Computed values

formula; symmetry; theory; result
hexagonal BaAl₂O₄; P6₃/mcm; DFT (r2SCAN); "unit cell volume 405.4 Å³; number of formula units Z 4"
triclinic LiBa₇Ca₈(O₂)₁₆; P1; PBE0; volume of the conventional unit cell (48 atoms) 711.4 Å³
monoclinic HfO(OH)₂; P2₁/c; DFT (r2SCAN); "unit cell volume 210.7 Å³; number of formula units Z 4"
rhombohedral Li₄NbZn₃O₈; R3̄m; SevenNet-l3i5 (machine-learned potential); unit-cell volume (hexagonal axes, 48 atoms) 474.7 Å³